Computed values

Compound  Symmetry  System  Functional  Frequency below which heat is carried in 100 nm grains (50%) [cm-1]  Frequency below which heat is carried in 100 nm grains (90%) [cm-1]
LaAs₂P₃  P2₁/m  at 600 K  r2SCAN  64  210
double perovskite WZnSr₂O₆  P2₁/c  at 300 K  r2SCAN  78  363
AuCdRbS₂  Pcca  at 300 K  r2SCAN+rVV10  29  103
HgCu₂SiSe₂S₂  Fmm2  at 300 K  r2SCAN  47  98
TaCu₃TeSe₃  R3m  at 300 K  r2SCAN  39  67
Zn2SnSe4  I-42m  at 300 K  r2SCAN+rVV10  45  83
NiTm₂BaO₅  Immm  at 300 K  r2SCAN+U  79  303
SnSr₂  Pnma  at 300 K  r2SCAN  41  94